Crystal & Space group & System & Theory & Remark & Formation energy with Fermi level in mid gap [eV] \\
\hline
BeZnGe$_{2}$As$_{4}$ & I-4 & H$_{\mathrm{i}}$, in the growth that favours it most & r2SCAN with HSE06 band edges & - & 2.00 \\
chalcopyrite CdGeP2 & I-42d & interstitial Ge, in the growth that favours it most & r2SCAN with HSE06 band edges & further charges may be stable & 3.39 \\